First-principles data

Within SevenNet-l3i5+D3(BJ) (machine-learned potential), SbInSe2Te (R3m) is found to have a unit-cell volume (hexagonal axes) of 400.3 Å³ and a number of formula units Z of 3. CsK₂InBr₄ (I4/mmm) was studied in r²SCAN, where its unit-cell volume equals 638.1 Å³ and its number of formula units Z equals 2. Zr₆GaSb (Pm3̄) was studied in DFT-LDA, where its unit-cell volume (Z = 1) equals 162.3 Å³. BaZn₂GeSi (I4mm) was studied in r²SCAN, where its unit-cell volume (Z = 2) equals 209.7 Å³. Within GGA-PBEsol, SnGe3O8 (C222) is found to have a unit-cell volume of 271.3 Å³, a number of atoms in the cell of 24 and a volume per atom of 11.30 Å³. Within PET-MAD-S 1.6 (machine-learned potential), vanadium monoboride (VB) (Fm3̄m) is found to have a unit-cell volume of 78.36 Å³ and a number of atoms in the cell of 8. Within GGA-PBE, MnMg₂In (Fm3̄m) is found to have a unit-cell volume (Z = 4) of 321.6 Å³. B₆P₄SbAs (C222) was studied in GFN1-xTB (tight binding), where its unit-cell volume equals 308.2 Å³ and its number of formula units Z equals 2. PbCuF₄ (C2/m) was studied in optPBE-vdW, where its unit-cell volume equals 191.1 Å³, its number of formula units Z equals 2 and its volume per atom equals 15.93 Å³. Within PET-OMat-S (machine-learned potential), V2GaN (R-3m) is found to have a unit-cell volume (hexagonal axes, 12 atoms) of 145.0 Å³. Within PET-OMat-S (machine-learned potential), K₄Sb₃ (Cmcm) is found to have a unit-cell volume of 1157 Å³ and a number of atoms in the cell of 28. Within r2SCAN+U, KCoO₂ (P2₁2₁2₁) is found to have a unit-cell volume of 250.2 Å³ and a number of atoms in the cell of 16. Bi2Ti2O7 (P21) was studied in r2SCANh, where its unit-cell volume (Z = 4) equals 560.1 Å³. Mg₄CoCu₃ (P4/mmm) was studied in r²SCAN, where its unit-cell volume equals 120.1 Å³ and its number of formula units Z equals 1. Within PET-MAD-S 1.6 (machine-learned potential), zinc telluride (ZnTe) (P6₄22) is found to have a unit-cell volume of 155.8 Å³ and a number of formula units Z of 3. Rb2ClF (P4/mmm) was studied in GGA-PBE, where its unit-cell volume equals 127.3 Å³ and its number of formula units Z equals 1.